Computed values

crystal; space group; functional; result
rhombohedral Ga2AlN3; No. 146; PET-MAD-S 1.6 (machine-learned potential); "conventional cell volume (hexagonal axes) 397.9 Å³; number of atoms in the cell 36"
orthorhombic Rb2Sr2GeNb2O10; No. 68; r²SCAN; "unit cell volume 944.5 Å³; number of formula units Z 4; volume per atom 13.89 Å³"
orthorhombic TiBi4; No. 72; BEEF-vdW; conventional cell volume (Z = 4) 608.3 Å³
trigonal In2AlP3; No. 156; GFN1-xTB (tight binding); "volume of the conventional unit cell 147.7 Å³; number of formula units Z 1"
monoclinic Nb3Mo2VC2N4; No. 8; r2SCAN+rVV10; conventional cell volume (Z = 2) 248.6 Å³
hexagonal W9Zr; No. 187; GGA-PBEsol; unit cell volume (10 atoms) 164.9 Å³
orthorhombic Sr6ZnAl; No. 47; r²SCAN; "cell volume 341.2 Å³; number of atoms in the cell 8"
YNiHgGe2; I-4m2; r2SCAN-L; "cell volume V 188.5 Å³; number of formula units Z 2; volume per atom 18.85 Å³"